La2BeSiN (P21/m) / DFT-r2SCAN / hull distance 0.0 meV/atom / cohesion energy 5.25 eV atom⁻¹ / electronic density of states at the Fermi level N(EF) 0.54 per eV per atom / unenhanced Sommerfeld coefficient γ 6.30 mJ/(mol K²) / density 5.37 g cm⁻³